Within PET-OMAD-S (machine-learned potential), δ-tungsten mononitride is found to have a cell volume (2 atoms) of 20.21 Å³.